First-principles data

Within r²SCAN+rVV10, Ti(H2PO4)(PO4) (P21/c) is found to have a bulk modulus B0 of 44 GPa.

Within PET-OMat-S (machine-learned potential), Tl2Cu6SeS3 (Cm) is found to have a bulk modulus B0 of 39 GPa.

Within DFT-r2SCAN, ScNbC2 (R-3m) is found to have a bulk modulus B0 of 235 GPa.

Within DFT-r2SCAN, Hf2GaSb3 (P-4m2) is found to have a bulk modulus B0 of 101 GPa.